Simulation summary

| crystal | space group | observed | theory | result |
|---|---|---|---|---|
| Ag2ZnSnTe3S | Cm, monoclinic | - | r²SCAN+rVV10 | vib. entropy (50 K) 76.8 J/(mol K); vib. entropy (100 K) 162.4 J/(mol K); vib. entropy (200 K) 280.0 J/(mol K); vib. entropy (298 K) 355.2 J/(mol K); vib. entropy (600 K) 491.2 J/(mol K); vib. entropy (1000 K) 592.8 J/(mol K) |
| LaYIn6 | P4/mmm, tetragonal | - | r2SCAN | energy above the convex hull 3 meV/atom; cohesive energy of the solid 3.37 eV atom⁻¹; Fermi-level density of states 0.51 per eV per atom; bare Sommerfeld coefficient 9.60 mJ/(mol K²); density 7.37 g/cm^3 |
| MAX-phase V2GaC | - | - | PBEsol+DMFT | electronic specific heat coefficient 6.636 mJ/(mol K²) |
| BaAg2GeS4 | I222, orthorhombic | - | r²SCAN+rVV10, harmonic, at constant volume | C_V(298 K) from r2SCAN harmonic phonons 184.8 J/(mol K) |
| CaAg2Ge2 | I4/mmm, tetragonal | - | r2SCAN | vib. entropy (50 K) 29.0 J/(mol K); vib. entropy (100 K) 80.5 J/(mol K); vib. entropy (200 K) 154.0 J/(mol K); vib. entropy (298 K) 201.0 J/(mol K); vib. entropy (600 K) 287.0 J/(mol K); vib. entropy (1000 K) 350.0 J/(mol K) |
| Ba3Mg2Bi2Sb2 | C2/m, monoclinic | - | r²SCAN+rVV10 | energy above the convex hull 29 meV/atom; cohesive energy of the solid 3.33 eV atom⁻¹; Fermi-level density of states 0.09 per eV per atom; bare Sommerfeld coefficient 1.98 mJ/(mol K²); density 5.76 g/cm^3; formation energy per atom including spin-orbit coupling -0.986 eV atom⁻¹ |
| Nb2Co8NiTa | P3m1 | - | PBEsol+DMFT | electronic specific heat coefficient 65.69 mJ/(mol K²) |
| Zr5ZnSb2 | I4/mcm, tetragonal | - | r2SCAN | energy above the convex hull 0.0 meV/atom; cohesive energy of the solid 5.05 eV atom⁻¹; Fermi-level density of states 0.60 per eV per atom; bare Sommerfeld coefficient 11.36 mJ/(mol K²); density 7.43 g/cm^3; formation energy per atom including spin-orbit coupling -0.673 eV atom⁻¹ |
| MnB4O7 | Cmcm | - | r²SCAN+U | vib. entropy (50 K) 2 J/(mol K); vib. entropy (100 K) 16 J/(mol K); vib. entropy (200 K) 59 J/(mol K); vib. entropy (298 K) 108 J/(mol K); vib. entropy (600 K) 247 J/(mol K); vib. entropy (1000 K) 379 J/(mol K) |
| Ba3Ag4Bi4 | Immm, orthorhombic | - | r²SCAN+rVV10 | energy above the convex hull 17 meV/atom; cohesive energy of the solid 3.32 eV atom⁻¹; Fermi-level density of states 0.16 per eV per atom; bare Sommerfeld coefficient 4.1 mJ/(mol K²); density 8.55 g/cm^3; formation energy per atom including spin-orbit coupling -0.626 eV atom⁻¹ |
| rock-salt HfN | Fm-3m | Sommerfeld coefficient 2.72 mJ/(mol K²) (nearly stoichiometric composition) | PBEsol + SOC | superconducting gap Δ 1.1 meV; relative variation of the superconducting energy gap Δ 42 %; London penetration depth λ_L 28 nm; ξ 120 nm; electronic heat capacity coefficient renormalised by electron-phonon coupling 2.4 mJ/(K² mol of formula units); density of states at the Fermi level for both spins 0.30 per eV per atom |
| Au7Ni2 | P-31m, trigonal | - | PBEsol+DMFT | electronic specific heat coefficient 25.776 mJ/(mol K²) |